Calculated properties

r2SCAN with HSE06 band edges gives Zn on Pt's site in Ba3ZnPtO6 [R-3c] (in the growth that favours it most) (remark: further charges may be stable) a defect formation energy of the 0 charge state for E_F at the valence band edge of 2.96 eV, a defect formation energy of the -1 charge state for E_F at the valence band edge of 3.16 eV and a defect formation energy of the -2 charge state for E_F at the valence band edge of 4.29 eV.
HSE06 hybrid DFT predicts that MgPSe [Pmn21] (remark: doubtful: it includes the strain energy of another functional's geometry) has a ΔE_f of -0.46 eV/atom.
r2SCAN meta-GGA gives BiSb2Te3 [P-3m1] (elements: metals) a formation energy of the most stable exchange antisite pair of -0.34 eV.
HSE06 hybrid DFT predicts that Tl6MnBr8 [Fm-3m] has a theoretical E_g (direct) of 2.97 eV and a theoretical electronic band gap E_g with SOC included of 2.71 eV.
r2SCAN meta-GGA predicts that SrLaGa3 [Cmcm] has an interband part of Im ε(ω) at a photon energy of 0.5 eV of 18, an interband part of Im ε(ω) at a photon energy of 0.75 eV of 21, an interband part of Im ε(ω) at a photon energy of 1 eV of 23, an interband part of Im ε(ω) at a photon energy of 1.25 eV of 20, an interband part of Im ε(ω) at a photon energy of 1.5 eV of 18 and an interband part of Im ε(ω) at a photon energy of 2 eV of 19.
r2SCAN+rVV10 predicts that ordered CuI0.5Br0.5 [I-42d] has a theoretical min. direct gap (incl. SOC) of 1.21 eV.
r2SCAN meta-GGA gives UIr2Ge2 [P4/nmm] a volume per atom of 17.9 Å^3/atom.
r2SCAN+U predicts that CaFe2(SeO3)4 [P1] has an elastic modulus c45 of -3.4 GPa, an elastic modulus c46 of -1.6 GPa and an elastic modulus c56 of -6.5 GPa.